Computed values

formula & space group & theory & result \\
\hline
HfRh₃Ge₂ & P6₃/mmc & r2SCAN & unit cell volume (12 atoms) 181.7 Å³ \\
Li₃(N₃)Br₂ & C2/m & r2SCAN & unit cell volume 256.0 Å³; number of atoms in the cell 16 \\
MgO & Fm3̄m & PBE+D3(BJ) & unit cell volume 74.52 Å³; number of atoms in the cell 8 \\
AgAlTe₂ & Pm & PBEsol & unit cell volume (Z = 4) 430.9 Å³ \\
Cu₄Ge₂HI₄Cl & P3̄m1 & HSE06+D3 & unit cell volume 580.6 Å³; number of formula units Z 2; volume per atom 24.19 Å³ \\
K2MgIr8Al5Ge2 & I4/mmm & r2SCAN+rVV10 & unit cell volume (36 atoms) 608.4 Å³; volume per atom 16.90 Å³ \\
KLiTl2O2 & Cm & r2SCAN+D3(BJ)-ATM & unit cell volume 251.2 Å³; number of formula units Z 2 \\
Y₂MgTe₃ & R3̄c & r2SCAN+rVV10 & unit cell volume (hexagonal axes, Z = 6) 1052 Å³ \\
RuAl₂ & Cmcm & PET-OMat-S (machine-learned potential) & unit cell volume (Z = 4) 168.3 Å³ \\
Bi₂CrO₆ & Aea2 & r2SCAN & unit cell volume 498.2 Å³; number of formula units Z 4 \\
ReGa₂ & P6₃/mmc & r2SCAN & unit cell volume (Z = 2) 96.08 Å³ \\
AgMnFeO₄ & P2/c & r2SCAN+U & unit cell volume 185.2 Å³; number of formula units Z 2 \\
ordered Zr₀.₅Hf₀.₅N & P4/mmm & LDA & unit cell volume 45.48 Å³; number of atoms in the cell 4; volume per atom 11.37 Å³ \\
Li₆YLuAs₄ & C2/m & WC & unit cell volume 407.2 Å³; number of formula units Z 2; volume per atom 16.97 Å³ \\
CdHgSe₂ & P3m1 & SevenNet-l3i5 (machine-learned potential) & unit cell volume 365.3 Å³; number of formula units Z 3; volume per atom 30.44 Å³ \\
CuV2S4 & Fd-3m & vdW-DF3-opt2 & unit cell volume (Z = 8) 929.6 Å³ \\